{"formula": "Fe₅CoPt₄", "sg": "Cmmm", "xc": "PBEsol+DMFT", "max. long-lived d moment (PM state) [μB]": 2.516, "maximum short-time (τ = 0) d-shell moment [μB]": 2.775}
{"formula": "HfPdIn₅", "sg": "P4/mmm", "xc": "r2SCAN", "wavelength of the reflectance dip [nm]": 570, "reflectance at the dip [%]": 59}
{"formula": "MgHg₂CdTe₄", "sg": "I4̄2m", "case": "cadmium on the mercury site (CdHg), at the chemical potential limit most favorable to the defect", "xc": "r2SCAN+rVV10 with HSE06 band edges", "ΔHf (EF = E_VBM + Eg/2) [eV]": -0.02}
{"formula": "Y₂Rh₄ZnGa₃", "sg": "P4̄m2", "xc": "r2SCAN", "hyperbolic window width [eV]": 0.00, "average interband ε₂ between 800 and 2500 nm": 41}
{"formula": "Hf₂WTiC₄", "sg": "R3m", "xc": "HSE06", "theoretical bandgap [eV]": 0.0}
{"formula": "SrY₂Pt₉", "sg": "R3̄m", "xc": "r2SCAN", "enthalpy of formation [eV/atom]": -0.9}
{"formula": "Fm3̄m HfN (100)/Fd3̄m PrPt₂ (100) stack", "xc": "r2SCAN+rVV10", "work of separation W_sep [J m-2]": 2.79, "shortest interatomic distance across the interface [Å]": 2.53, "work function difference (HfN minus PrPt₂) [eV]": -1.64}
{"formula": "Sr3Au4Sb2", "sg": "C2/m", "case": "(010) surface, ending in Sr3Au4Sb2 over Sr3Au4Sb2", "xc": "r2SCAN+rVV10", "workfunction [eV]": 3.6}